Simulation summary

We ran HSE06+D3 on ScSI (Pmmn) (remark: it relaxed far from the starting structure) and found that its cell volume V (Z = 2) is 166.8 Å³.
We ran hybrid DFT (HSE06) on MgSn2S2Se (I4/mmm) and found that its cell volume V is 286.7 Å³, its number of atoms in the cell is 12 and its volume per atom is 23.89 Å³.
When tetragonal Y₂MoNbSi₂ (P4̄m2, no. 115) is calculated with OFR2 (remark: doubtful), the cell volume V is 118.6 Å³ and the number of atoms in the cell is 6.
When monoclinic Li₂LuSiN₃ (C2/m, no. 12) is calculated with DFT (r2SCAN), the cell volume V is 309.1 Å³ and the number of atoms in the cell is 28.